Calculations on GdFeO3-type NaPaO3 with r²SCAN+rVV10 yield a volume of the unit cell of 285.8 Å³ and a number of formula units Z of 4. Calculations on Sc3In2Al2N7 (R3m, No. 160) with r²SCANh+SOC yield a volume of the unit cell (hexagonal axes) of 452.2 Å³, a number of atoms in the cell of 42 and a volume per atom of 10.77 Å³.